formula & space group & system & method & phonon frequency below which 50% of the heat is carried [cm⁻¹] & phonon frequency below which 90% of the heat is carried [cm⁻¹] \\
\hline
FeAs4 (iron arsenide) & C2/m, no. 12 & absolute temperature 300 K & r²SCAN & 88 & 185 \\
Ti2GaN (titanium gallium nitride) & P63/mmc, no. 194 & absolute temperature 300 K & r²SCAN & 89 & 250 \\